We ran PBE on L12 YIn3 and found that its conventional cell volume (Z = 1) is 100.6 Å³ and its volume per atom is 25.16 Å³.
We ran PET-MAD-S 1.6 (machine-learned potential) on TaZr4W5 [P4/mmm] and found that its conventional cell volume is 183.4 Å³, its number of formula units Z is 1 and its volume per atom is 18.34 Å³.
We ran PBE on HgCd2S2Se [P3m1] and found that its conventional cell volume (6 atoms) is 165.9 Å³.
We ran r²SCAN+rVV10 on LiBiO2 [P4mm] and found that its conventional cell volume is 56.04 Å³ and its number of formula units Z is 1.
When VPdAu [I4mm] is calculated with r2SCAN, the conventional cell volume (Z = 2) is 90.47 Å³ and the volume per atom is 15.08 Å³.
When Ag2Al [Cmc21] is calculated with MACE-MPA-0 (machine-learned potential), the conventional cell volume is 209.2 Å³, the number of formula units Z is 4 and the volume per atom is 17.43 Å³.
We ran r2SCAN on parawollastonite (calcium metasilicate) [P21/c] and found that its conventional cell volume (Z = 12) is 795.0 Å³ and its volume per atom is 13.25 Å³.
We ran r2SCAN on BaLa5S8 [I-4] and found that its conventional cell volume (Z = 2) is 694.9 Å³ and its volume per atom is 24.82 Å³.
When YNiSb [F-43m] is calculated with r2SCAN, the conventional cell volume (Z = 4) is 253.8 Å³ and the volume per atom is 21.15 Å³.
When CaCo2MnO6 [P63/m] is calculated with r2SCAN, the conventional cell volume is 226.0 Å³ and the number of formula units Z is 2.
When BaCuZnAl [R3m] is calculated with PBEsol, the conventional cell volume (hexagonal axes) is 279.2 Å³ and the number of formula units Z is 3.
When Hf3S3Se2Te [P3m1] is calculated with optPBE-vdW, the conventional cell volume (9 atoms) is 230.2 Å³.